ErBiO4 [C2/c]; r2SCAN (remark: 4f levels left out); calculated VBM–CBM gap: 1.15 eV
intermetallic Zr2TaRu3 [#65]; r2SCAN; EFG tensor eigenvalue Vzz for Zr: -1.00 ×10²¹ V/m²; asymmetry parameter of the electric field gradient at Zr: 0.44; absolute value of eQV_zz/h at the zirconium nucleus: 4.24 MHz; highest Zr NQR frequency: 1.23 MHz; EFG tensor eigenvalue Vzz for Ta: 2.96 ×10²¹ V/m²; asymmetry parameter of the electric field gradient at Ta: 0.89
SrBi2Ta2O9(110) (Cmc2_1) on a SrF2(110) (Fm-3m) substrate; r2SCAN+rVV10; work of separation: 1.09 J/m²; minimum interfacial distance: 2.07 Å; interfacial dipole energy: 1.54 eV
PtPS [#198]; r2SCAN; enthalpy of formation: -0.52 eV/atom
lead titanium oxide PbTiO3 [#74]; r2SCAN; electron effective mass along the a axis: 0.73 mₑ; electron m* (∥ c): 0.74 mₑ; b-axis electron effective mass: 0.85 mₑ
sodium vanadium oxide NaV4O10 [#2]; r2SCAN+U; electron mass 5° off the [110] direction: 7.0 mₑ; electron mass 5° off the [1−10] direction: 27 mₑ
SiPtGe [#62], in the SiCoGe lattice; r2SCAN-L; calculated VBM–CBM gap: 0.00 eV
intermetallic ScPd2Al4 [#62]; r2SCAN; Sc 3d contribution to N(EF) in states per eV per Sc atom: 0.85; Pd 4d contribution to N(EF) in states per eV per Pd atom: 0.14; Al 3p contribution to N(EF) in states per eV per Al atom: 0.31
KLaSiS4 [P21/m]; r2SCAN+rVV10; rigidity modulus: 12.2 GPa; Young's modulus E: 32.0 GPa; negative ratio of transverse to axial strain: 0.31; density ρ: 3.14 g/cm^3; bulk modulus −V(∂P/∂V): 27.2 GPa; universal elastic anisotropy (AU): 2.9; vs experiment: KLaSiS4 (monoclinic): density = 3.127 g/cm³ (single crystal, from X-ray cell)
ZnNa2GeSeS3 [#8]; r2SCAN; static dielectric constant ε0: 8.9
TiRu2O6 [P42/mnm]; r2SCAN+U; maximum on-site magnetic moment: 1.14 μ_B; saturation magnetic polarisation Js: 0.00 T; energy advantage of parallel spin alignment over the best alternative arrangement: -127 meV per magnetic atom
calcium arsenide CaAs2 [#11]; r2SCAN + spin-orbit coupling (remark: The undoped crystal's own electrons and holes change the coefficient by 10 μV/K or more up to 10¹⁹ per cm³ at 300 K, up to 10¹⁹ at 600 K and up to 10²⁰ at 900 K, and the second set's often at heavier doping and lower temperature too. Those values, of which some even have their sign reversed, hang on the overlap, and on giving electrons and holes the same relaxation time. r2SCAN can close a real gap); σ/τ at zero doping and T = 600 K: 4.4 ×10¹⁸ per Ω m s; σ/τ at zero doping and T = 900 K: 8.1 ×10¹⁸ per Ω m s
Na2K4Si6O15 [#15], K-site Ba, 8f (0.06, 0.13, 0.17), growth conditions giving the lowest defect formation energy; r2SCAN with HSE06 band edges (remark: further charges may be stable); E_f(q = +1, EF = E_VBM): -3.69 eV; E_f(q = 0, EF = E_VBM): 2.09 eV
Ca10Pt7Si3 [P63/mcm]; r2SCAN; product of resistivity and electron mean free path along the least favourable axis: 128 ×10⁻¹⁶ Ω m²
Ni2CrS4 [Imma]; r2SCAN; net magnetization: 0.30 Bohr magnetons per atom
indium tantalum bromide In2TaBr6 [#2]; r2SCAN+rVV10 shifted to the HSE06 gap; calculated absorption onset relative to the band gap: 0.19 eV; direct optical absorption onset E_onset at 10 μm⁻¹: 2.44 eV; coefficient of direct absorption for 589 nm light: 0.00 per μm; ideal solar cell efficiency η (thickness L = 0.5 μm, direct absorption): 15.6 %